- CuBeGaSe3 (Cm, monoclinic), Ga-on-Cu antisite defect (Ga_Cu): r²SCAN with HSE06 band edges (remark: further charges may be stable) ZPL (h⁺ capture at q = +1) 0.98 eV, structural relaxation energy after a defect of charge +1 captures a hole 0.43 eV, average phonon energy for hole capture in charge state +1 31 meV, HR factor S, lower limit (h⁺ capture, charge state +1) 13.9, classical activation barrier to radiationless hole capture at a centre of charge +1 0.18 eV, photoluminescence peak energy for radiative recombination of a valence-band hole with the defect in charge state +1 0.56 eV
- Cu3GaAl2Se6 (C2, monoclinic), Fe dopant on a Cu site (Fe_Cu), Wyckoff position 2a (0, 0, 0): r²SCAN with HSE06 band edges ZPL (h⁺ capture at q = 0) 1.05 eV, structural relaxation energy after a defect of charge 0 captures a hole 0.16 eV, average phonon energy for hole capture in charge state 0 22 meV, HR factor S, lower limit (h⁺ capture, charge state 0) 7.3, classical activation barrier to radiationless hole capture at a centre of charge 0 1.20 eV, photoluminescence peak energy for radiative recombination of a valence-band hole with the defect in charge state 0 0.89 eV
- KGaH4 (Pnma, orthorhombic), Ba dopant on a K site (Ba_K): r²SCAN with HSE06 band edges ZPL (h⁺ capture at q = -1) 4.70 eV, structural relaxation energy after a defect of charge -1 captures a hole 1.51 eV, average phonon energy for hole capture in charge state -1 65 meV, classical activation barrier to radiationless hole capture at a centre of charge -1 1.69 eV, photoluminescence peak energy for radiative recombination of a valence-band hole with the defect in charge state -1 3.19 eV, emission bandwidth at 300 K for hole capture by a center of charge -1 0.80 eV
- Bi3SbO7 (P-1, triclinic), Sb-on-Bi antisite defect (Sb_Bi), atomic position 2i: 0.26, 0.5, 0.88: r²SCAN with HSE06 band edges (remark: further charges may be stable) zero-phonon line energy E_ZPL for capture of an electron by the defect with charge +2 2.03 eV, lattice relaxation energy for electron capture by the +2 charge state 1.41 eV, mean phonon energy ħω for electron capture at q = +2 45 meV, classical NMP barrier (e⁻ capture, initial charge state +2) 0.07 eV